Calculated properties

Al₄₀O₆₀ glass, Mg_Al defect, site-to-site average / HSE06 (remark: this method missed its lab check; a learned potential made the glass; only 3 of 6 sites gave a value) / vertical defect level above Ev, charge state 0 to -1: 2.73 eV / energy separation from the vertical 0 → -1 level up to the conduction band edge: 2.81 eV
La₁₈.₁₈Si₁₈.₁₈O₆₃.₆₄ glass, Mgᵢ defect, site-to-site average / HSE06 (remark: this method missed its lab check; a learned potential made the glass) / vertical defect level above Ev, charge state +1 to +2: 2.96 eV / energy separation from the vertical +1 → +2 level up to the conduction band edge: 2.94 eV / vertical defect level above Ev, charge state 0 to +1: 2.54 eV / energy separation from the vertical 0 → +1 level up to the conduction band edge: 3.23 eV
Zr₁₆.₆₇Si₁₆.₆₇O₆₆.₆₇ glass, Clᵢ defect, site-to-site average / HSE06 (remark: this method missed its lab check; a learned potential made the glass; only 3 of 6 sites gave a value; often inside a band) / vertical defect level above Ev, charge state 0 to +1: -0.44 eV / energy separation from the vertical 0 → +1 level up to the conduction band edge: 6.08 eV
amorphous Ta2O5, In on Ta's site, mean over sites / HSE06 (remark: this method missed its lab check; a learned potential made the glass; only 1 of 6 sites gave a value) / vertical defect level above Ev, charge state -2 to -1: 0.12 eV / energy separation from the vertical -2 → -1 level up to the conduction band edge: 4.77 eV
Si₄₀N₄₀O₂₀ glass, vanadium-for-silicon substitution, site-to-site average / HSE06 (remark: this method missed its lab check in oxides; a learned potential made the glass) / vertical defect level above Ev, charge state +1 to 0: 1.89 eV / energy separation from the vertical +1 → 0 level up to the conduction band edge: 2.79 eV / vertical defect level above Ev, charge state 0 to -1: 3.17 eV / energy separation from the vertical 0 → -1 level up to the conduction band edge: 1.51 eV / vertical defect level above Ev, charge state -1 to 0: 1.32 eV / energy separation from the vertical -1 → 0 level up to the conduction band edge: 3.37 eV
amorphous Na2Si2O5, Cr on Si's site, mean over sites / HSE06 (remark: this method missed its lab check; a learned potential made the glass; HSE06 spreads holes too much in silica) / vertical defect level above Ev, charge state +1 to 0: 2.76 eV / energy separation from the vertical +1 → 0 level up to the conduction band edge: 2.45 eV / vertical defect level above Ev, charge state -1 to 0: 1.40 eV / energy separation from the vertical -1 → 0 level up to the conduction band edge: 3.81 eV / vertical defect level above Ev, charge state -2 to -1: 3.12 eV / energy separation from the vertical -2 → -1 level up to the conduction band edge: 2.11 eV
amorphous ZrO2, interstitial N, mean over sites / HSE06 (remark: this method missed its lab check; a learned potential made the glass; only 2 of 6 sites gave a value) / vertical defect level above Ev, charge state +1 to 0: 4.01 eV / energy separation from the vertical +1 → 0 level up to the conduction band edge: 1.28 eV
Si₃₃.₃₃O₆₆.₆₇ glass, Agᵢ defect, site-to-site average / HSE06 (remark: this method missed its lab check; a learned potential made the glass; HSE06 spreads holes too much in silica) / vertical defect level above Ev, charge state +2 to +1: 0.43 eV / energy separation from the vertical +2 → +1 level up to the conduction band edge: 7.07 eV / vertical defect level above Ev, charge state +1 to 0: 6.24 eV / energy separation from the vertical +1 → 0 level up to the conduction band edge: 1.25 eV / vertical defect level above Ev, charge state 0 to +1: 3.75 eV / energy separation from the vertical 0 → +1 level up to the conduction band edge: 3.75 eV